PBEsol predicts that Au$_3$VS$_2$Te$_2$ in Cmm2 has a lowest optical phonon at the zone centre (negative if imaginary) of 34.53 cm⁻¹.